Computed values

orthorhombic zinc sulfate [Cmcm] by r2SCAN meta-GGA → elastic stiffness constant C44 40.4 GPa, elastic stiffness constant C55 44.8 GPa, elastic stiffness constant C66 43.9 GPa
orthorhombic ZrW5Mo6 [Immm] by r2SCAN meta-GGA → elastic stiffness constant C11 430 GPa, elastic stiffness constant C12 161 GPa, elastic stiffness constant C13 216 GPa, elastic stiffness constant C22 481 GPa, elastic stiffness constant C23 161 GPa, elastic stiffness constant C33 435 GPa